Computed values

B1 AgF by LDA => cell volume V (Z = 4) 109.8 Å³, volume per atom 13.72 Å³
NbO8Zr3 (#139) by PBE => cell volume V 263.6 Å³, number of formula units Z 2
Rb2SbScTe4 (#10) by vdW-DF-cx => cell volume V 283.4 Å³, number of atoms in the cell 8
TiS (P63/mmc) by PBE => cell volume V 59.44 Å³, number of formula units Z 2